cubic YHO (F-43m) / PBEsol, quasi-harmonic to first order, at constant pressure / PBEsol specific heat at constant pressure at room temperature 47.1 J/(mol K)